First-principles data

According to r²SCAN shifted to the HSE06 gap, CsPtH2F8 in P-1 has a 589 nm refractive index along an indicatrix axis inclined at 27° to a of 1.51, a n(589 nm) at 57° from the b axis of 1.70 and a principal refractive index at 589 nm (axis inclined 11° to c) of 1.72. At the r²SCAN shifted to the HSE06 gap level, Ba2PuHfO6 in R-3 shows an ordinary index no at 589 nm (E ⊥ c) of 2.01 and a refractive index nc at 589 nm of 1.99. At the r²SCAN+rVV10 shifted to the HSE06 gap level, K4LaCe3S8 in No. 166 shows an ordinary index no at 589 nm (E ⊥ c) of 2.10 and a refractive index nc at 589 nm of 1.98. According to r²SCAN+rVV10 shifted to the HSE06 gap, AgBiS2 (silver bismuth sulfide) in No. 166 has an ordinary index no at 589 nm (E ⊥ c) of 3.22 and a refractive index nc at 589 nm of 3.17. According to r²SCAN+U+rVV10 shifted to the HSE06 gap, Fr3Fe2Br8 in No. 8 has a refractive index (589 nm, nearly ⊥ bc plane) of 1.85, a refractive index n along [010] at λ = 589 nm of 1.85 and a principal refractive index at 589 nm (axis inclined 10° to c) of 1.87. At the r²SCAN shifted to the HSE06 gap level, GdYCu2O4 in No. 164 shows an ordinary index no at 589 nm (E ⊥ c) of 2.22 and a refractive index nc at 589 nm of 2.04. According to r²SCAN+U shifted to the HSE06 gap, Na2CoP2O7 (sodium cobalt pyrophosphate) in No. 136 has an ordinary index no at 589 nm (E ⊥ c) of 1.59 and a refractive index nc at 589 nm of 1.58. At the r²SCAN+U shifted to the HSE06 gap level, Sr2Fe2(PO4)3F2 in No. 2 shows a 589 nm refractive index along an indicatrix axis inclined at 41° to a of 1.13, a n(589 nm) at 37° from the b axis of 1.36 and a principal refractive index at 589 nm (axis inclined 14° to c) of 1.77. At the r²SCAN+U shifted to the HSE06 gap level, Mg3Mn3O4(BO3)2 in P1 shows a 589 nm refractive index along an indicatrix axis inclined at 27° to a of 1.95, a principal refractive index at 589 nm (axis inclined 42° to c) of 2.07 and a principal refractive index at 589 nm (axis inclined 49° to c) of 2.21. At the r²SCAN+rVV10 shifted to the HSE06 gap level, BiAtCl2 in No. 12 shows a 589 nm refractive index along an indicatrix axis inclined at 38° to a of 2.22, a refractive index n along [010] at λ = 589 nm of 2.70 and a principal refractive index at 589 nm (axis inclined 47° to c) of 2.73. At the r²SCAN+rVV10 shifted to the HSE06 gap level, RaPa2S6 in No. 162 shows an ordinary index no at 589 nm (E ⊥ c) of 2.63 and a refractive index nc at 589 nm of 2.37. According to r²SCAN+rVV10 shifted to the HSE06 gap, CsScInCl6 in P312 has an ordinary index no at 589 nm (E ⊥ c) of 2.66 and a refractive index nc at 589 nm of 1.78. According to r²SCAN+rVV10 shifted to the HSE06 gap, C8H8N2O4S2 in P21/c has a refractive index n along [010] at λ = 589 nm of 1.60, a principal refractive index at 589 nm (axis inclined 25° to c) of 1.73 and a 589 nm refractive index along an indicatrix axis inclined at 39° to a of 2.12. According to r²SCAN shifted to the HSE06 gap, Li3PdIn2O6 in No. 12 has a principal refractive index at 589 nm (axis inclined 22° to c) of 2.25, a 589 nm refractive index along an indicatrix axis inclined at 51° to a of 2.36 and a n(589 nm) at 42° from the b axis of 2.43. At the r²SCAN+U shifted to the HSE06 gap level, Sr3BiMnO6 in P21/c shows a refractive index n along [010] at λ = 589 nm of 2.03, a principal refractive index at 589 nm (axis inclined 13° to c) of 2.09 and a 589 nm refractive index along an indicatrix axis inclined at 32° to a of 2.11. At the r²SCAN shifted to the HSE06 gap level, Na4CrIr3S8 in No. 166 shows an ordinary index no at 589 nm (E ⊥ c) of 3.30 and a refractive index nc at 589 nm of 2.75. At the r²SCAN shifted to the HSE06 gap level, RbPm2F7 in No. 65 shows a na(589 nm) of 1.46, a refractive index n along [010] at λ = 589 nm of 1.46 and a refractive index nc at 589 nm of 1.45. At the r²SCAN+rVV10 shifted to the HSE06 gap level, C14H9CuN6S in No. 40 shows a na(589 nm) of 1.78, a refractive index n along [010] at λ = 589 nm of 1.98 and a refractive index nc at 589 nm of 1.85. According to r²SCAN+rVV10 shifted to the HSE06 gap, Cs2TlSbBr6 in No. 14 has a na(589 nm) of 2.42, a refractive index n along [010] at λ = 589 nm of 2.47 and an index of refraction at 589 nm for light polarized perpendicular to the ab-plane of 2.62. At the r²SCAN shifted to the HSE06 gap+SOC level, Na2ZnPo2 in No. 72 shows a na(589 nm) of 3.10, a refractive index n along [010] at λ = 589 nm of 3.29 and a refractive index nc at 589 nm of 3.48. According to r²SCAN shifted to the HSE06 gap, CaBiO2I in No. 63 has a na(589 nm) of 2.31, a refractive index n along [010] at λ = 589 nm of 2.20 and a refractive index nc at 589 nm of 2.30. At the r²SCAN+U shifted to the HSE06 gap level, Na8Mn4O11 in No. 1 shows a n(589 nm) at 17° from the b axis of 1.98, a 589 nm refractive index along an indicatrix axis inclined at 24° to a of 2.16 and a principal refractive index at 589 nm (axis inclined 30° to c) of 2.20. According to r²SCAN shifted to the HSE06 gap+SOC, Ra2PbF6 in No. 71 has a na(589 nm) of 1.65, a refractive index n along [010] at λ = 589 nm of 1.64 and a refractive index nc at 589 nm of 1.65. At the r²SCAN shifted to the HSE06 gap level, Li2PaO3 in Cmmm shows a na(589 nm) of 2.16, a refractive index n along [010] at λ = 589 nm of 2.12 and a refractive index nc at 589 nm of 2.10. At the r²SCAN shifted to the HSE06 gap level, GdZnPO in R-3m shows an ordinary index no at 589 nm (E ⊥ c) of 2.99 and a refractive index nc at 589 nm of 3.03. At the r²SCAN shifted to the HSE06 gap level, CaSeO4 (calcium selenate) in No. 64 shows a na(589 nm) of 1.70, a refractive index n along [010] at λ = 589 nm of 1.70 and a refractive index nc at 589 nm of 1.77. At the r²SCAN+rVV10 shifted to the HSE06 gap level, K2NdHoTe4 in No. 10 shows an index of refraction at 589 nm for light polarized perpendicular to the ab-plane of 2.61, a refractive index n along [010] at λ = 589 nm of 2.96 and a na(589 nm) of 2.96. At the r²SCAN shifted to the HSE06 gap level, β-LiUO2(AsO4) shows a 589 nm refractive index along an indicatrix axis inclined at 45° to a of 1.77, a n(589 nm) at 36° from the b axis of 1.79 and a principal refractive index at 589 nm (axis inclined 46° to c) of 1.82. At the r²SCAN+rVV10 shifted to the HSE06 gap level, C48H20Cl4 in P-1 shows a 589 nm refractive index along an indicatrix axis inclined at 3° to a of 1.73, a n(589 nm) at 9° from the b axis of 2.84 and an index of refraction at 589 nm for light polarized perpendicular to the ab-plane of 2.88. According to r²SCAN+rVV10 shifted to the HSE06 gap, Nb3SI3Cl4 in No. 156 has an ordinary index no at 589 nm (E ⊥ c) of 2.83 and a refractive index nc at 589 nm of 2.78. At the r²SCAN+rVV10 shifted to the HSE06 gap level, C15H14INO in No. 4 shows a 589 nm refractive index along an indicatrix axis inclined at 39° to a of 1.77, a refractive index n along [010] at λ = 589 nm of 1.96 and a principal refractive index at 589 nm (axis inclined 51° to c) of 2.18. According to r²SCAN+rVV10 shifted to the HSE06 gap, CsNbBr3Cl3 in R3m has an ordinary index no at 589 nm (E ⊥ c) of 2.24 and a refractive index nc at 589 nm of 2.16.